{"formula": "monoclinic La2Rh3C2", "sg": "P21/c", "xc": "r2SCAN meta-GGA", "density ρ [g/cm3]": 8.13, "energy relative to the most stable decomposition products [meV atom⁻¹]": 65, "atomization energy per atom [eV/atom]": 6.14, "density of states at the Fermi level [per eV per atom]": 0.46}
{"formula": "triclinic BaMnTaO5", "sg": "P-1", "xc": "r2SCAN+U", "density ρ [g/cm3]": 6.87, "energy relative to the most stable decomposition products [meV atom⁻¹]": 18}
{"formula": "orthorhombic DyMnGe", "sg": "Pnma", "xc": "r2SCAN meta-GGA", "density ρ [g/cm3]": 8.14}
{"formula": "amorphous Al29Hf27Sr27Si17 oxynitride with 19% N", "xc": "r2SCAN+rVV10", "remark": "a learned potential made the glass", "density ρ [g/cm3]": 5.280, "Young modulus [GPa]": 101.502, "average cation coordination": 5.266, "average bond length d_avg [Å]": 2.151, "energy of formation from the elements [eV/atom]": -2.965}
{"formula": "Gd2CuTiO6", "sg": "P21/c", "xc": "r2SCAN+U", "density ρ [g/cm3]": 7.40, "energy relative to the most stable decomposition products [meV atom⁻¹]": 33}
{"formula": "trigonal Hg2Te", "sg": "P3121", "xc": "r2SCAN+rVV10", "density ρ [g/cm3]": 9.65, "energy relative to the most stable decomposition products [meV atom⁻¹]": 70, "atomization energy per atom [eV/atom]": 1.37, "density of states at the Fermi level [per eV per atom]": 0.15}
{"formula": "CuGeAsTe", "sg": "R3m", "xc": "r2SCANh", "density ρ [g/cm3]": 5.78, "energy relative to the most stable decomposition products [meV atom⁻¹]": 56}
{"formula": "alpha-Na2IrO3", "xc": "r2SCAN meta-GGA", "density ρ [g/cm3]": 7.03, "energy relative to the most stable decomposition products [meV atom⁻¹]": 8, "atomization energy per atom [eV/atom]": 4.34, "density of states at the Fermi level [per eV per atom]": 0.11}
{"formula": "amorphous germanium-silicon-tellurium (20 at.% Ge, 31 at.% Si and 49 at.% Te)", "xc": "r2SCAN+rVV10", "remark": "a learned potential made the glass", "density ρ [g/cm3]": 4.557, "Young modulus [GPa]": 28.696, "mean coordination number": 2.990, "average bond length d_avg [Å]": 2.543, "energy of formation from the elements [eV/atom]": 0.061}
{"formula": "β-MgAgSb", "sg": "P4/nmm", "xc": "r2SCAN meta-GGA", "density ρ [g/cm3]": 6.33, "energy relative to the most stable decomposition products [meV atom⁻¹]": 46, "atomization energy per atom [eV/atom]": 2.62, "density of states at the Fermi level [per eV per atom]": 0.10}
{"formula": "InGe5N7", "sg": "F-43m", "xc": "r2SCAN meta-GGA", "density ρ [g/cm3]": 6.28, "energy relative to the most stable decomposition products [meV atom⁻¹]": 264, "atomization energy per atom [eV/atom]": 4.14, "density of states at the Fermi level [per eV per atom]": 0.14}
{"formula": "LaRuRhB2", "sg": "F222", "xc": "r2SCAN meta-GGA", "density ρ [g/cm3]": 8.00, "atomization energy per atom [eV/atom]": 6.33, "density of states at the Fermi level [per eV per atom]": 0.246}
{"formula": "tetragonal Ni2Pt2Zn3Ge", "sg": "P4/mmm", "xc": "r2SCAN meta-GGA", "density ρ [g/cm3]": 12.33, "energy relative to the most stable decomposition products [meV atom⁻¹]": 65, "atomization energy per atom [eV/atom]": 4.01, "density of states at the Fermi level [per eV per atom]": 0.31}
{"formula": "Rb2Zn5As4", "sg": "Cmcm", "xc": "r2SCAN meta-GGA", "density ρ [g/cm3]": 5.45, "energy relative to the most stable decomposition products [meV atom⁻¹]": 4, "atomization energy per atom [eV/atom]": 2.29}
{"formula": "amorphous Si56Mg39Al5 oxide", "xc": "a learned potential", "density ρ [g/cm3]": 2.520, "number density [atoms/nm³]": 75.567, "mean coordination of the cations": 4.298}
{"formula": "tetragonal Mg2Pt", "sg": "I4/mcm", "xc": "r2SCAN meta-GGA", "density ρ [g/cm3]": 7.20, "energy relative to the most stable decomposition products [meV atom⁻¹]": -8, "atomization energy per atom [eV/atom]": 3.77, "density of states at the Fermi level [per eV per atom]": 0.23}
{"formula": "orthorhombic La3Al2Ge2", "sg": "Immm", "xc": "r2SCAN meta-GGA", "density ρ [g/cm3]": 5.57, "energy relative to the most stable decomposition products [meV atom⁻¹]": -4, "atomization energy per atom [eV/atom]": 4.63, "density of states at the Fermi level [per eV per atom]": 0.39}
{"formula": "Cu2Hg2O5", "sg": "P4/mmm", "xc": "r2SCAN+rVV10", "density ρ [g/cm3]": 9.71, "energy relative to the most stable decomposition products [meV atom⁻¹]": 311, "atomization energy per atom [eV/atom]": 2.93, "density of states at the Fermi level [per eV per atom]": 0.58}
{"formula": "amorphous Si36.5O44.4N19", "xc": "r2SCAN+rVV10", "remark": "a learned potential made the glass; the cells have voids", "density ρ [g/cm3]": 2.45}
{"formula": "orthorhombic CuGa3O6", "sg": "Pna21", "xc": "r2SCAN meta-GGA", "density ρ [g/cm3]": 6.08, "energy relative to the most stable decomposition products [meV atom⁻¹]": 43, "atomization energy per atom [eV/atom]": 4.62}
{"formula": "cubic Fe3In3Sn4", "sg": "Im-3m", "xc": "r2SCAN meta-GGA", "density ρ [g/cm3]": 7.84, "energy relative to the most stable decomposition products [meV atom⁻¹]": 152, "atomization energy per atom [eV/atom]": 3.27, "density of states at the Fermi level [per eV per atom]": 0.39}
{"formula": "BiScSe3", "sg": "R3m", "xc": "r2SCAN meta-GGA", "density ρ [g/cm3]": 5.95, "energy relative to the most stable decomposition products [meV atom⁻¹]": 43, "atomization energy per atom [eV/atom]": 3.94}
{"formula": "orthorhombic MnPd2", "sg": "Pnma", "xc": "r2SCAN meta-GGA", "density ρ [g/cm3]": 9.98, "energy relative to the most stable decomposition products [meV atom⁻¹]": -14, "atomization energy per atom [eV/atom]": 4.26, "density of states at the Fermi level [per eV per atom]": 0.20}
{"formula": "Se8S", "sg": "P2/c", "xc": "r2SCAN+rVV10", "density ρ [g/cm3]": 4.42, "energy relative to the most stable decomposition products [meV atom⁻¹]": 32, "atomization energy per atom [eV/atom]": 2.71}
{"formula": "Pd7Te", "sg": "Fm-3m", "xc": "GGA-PBEsol", "density ρ [g/cm3]": 11.85, "energy relative to the most stable decomposition products [meV atom⁻¹]": 29, "density of states at the Fermi level [per eV per atom]": 1.29}
{"formula": "B20 RuGe", "sg": "P213", "xc": "r2SCAN meta-GGA", "density ρ [g/cm3]": 10.08, "energy relative to the most stable decomposition products [meV atom⁻¹]": 8, "atomization energy per atom [eV/atom]": 5.34}
{"formula": "triclinic In2WO3", "sg": "P-1", "xc": "HSE06 hybrid DFT", "density ρ [g/cm3]": 7.84}
{"formula": "tetragonal CaZrPb2O6", "sg": "P4mm", "xc": "r2SCAN meta-GGA", "density ρ [g/cm3]": 7.146, "mean distance to the closest neighbouring atom [Å]": 2.151, "unit cell dimension a [Å]": 4.137, "lattice constant c [Å]": 8.713, "mean first-shell distance ⟨R⟩ for the Zr site [Å]": 1.942}
{"formula": "tetragonal Y2Ti2O5S2", "sg": "I4/mmm", "xc": "r2SCAN+rVV10", "density ρ [g/cm3]": 4.28, "energy relative to the most stable decomposition products [meV atom⁻¹]": -32, "atomization energy per atom [eV/atom]": 6.77}
{"formula": "amorphous Al65Si35 oxynitride with 24% N", "xc": "a learned potential", "density ρ [g/cm3]": 2.835, "number density [atoms/nm³]": 84.232, "mean coordination of the cations": 4.220}
{"formula": "tetragonal AgCu16Mg8Ge7Te32", "sg": "I-42m", "xc": "r2SCAN+rVV10", "density ρ [g/cm3]": 5.47, "energy relative to the most stable decomposition products [meV atom⁻¹]": 49, "atomization energy per atom [eV/atom]": 3.30, "density of states at the Fermi level [per eV per atom]": 0.24}
{"formula": "monoclinic SiSF8", "sg": "P21/m", "xc": "r2SCAN+rVV10", "density ρ [g/cm3]": 2.66, "energy relative to the most stable decomposition products [meV atom⁻¹]": 21, "atomization energy per atom [eV/atom]": 4.05}